{"formula": "TiNi5", "sg": "Cmmm", "xc": "SevenNet-0 (machine-learned potential)", "cell volume V [Å³]": 135.2, "number of atoms in the cell": 12, "volume per atom [Å³]": 11.27}
{"formula": "MgCd₃Zn₂O₆", "sg": "P3m1", "xc": "SevenNet-0 (machine-learned potential)", "cell volume V [Å³]": 175.2, "number of atoms in the cell": 12}
{"formula": "Cd₂Pb₂PSb₃", "sg": "C2", "xc": "HISS", "cell volume V [Å³]": 530.0, "number of formula units Z": 2}
{"formula": "BaSrAuP", "sg": "F-43m", "xc": "r2SCAN", "cell volume V (Z = 4) [Å³]": 458.2}
{"formula": "Au2In", "sg": "Pnma", "xc": "PBEsol", "cell volume V [Å³]": 225.5, "number of formula units Z": 4}
{"formula": "ZrTiC2", "sg": "P-6m2", "xc": "PBE", "cell volume V [Å³]": 46.02, "number of atoms in the cell": 4}
{"formula": "CsMg₅H₁₁", "sg": "P2₁", "xc": "r²SCAN+rVV10", "cell volume V [Å³]": 416.2, "number of formula units Z": 2}
{"formula": "HgHBr", "sg": "P1", "xc": "PET-OMat-S (machine-learned potential)", "cell volume V [Å³]": 180.3, "number of formula units Z": 2, "volume per atom [Å³]": 30.06}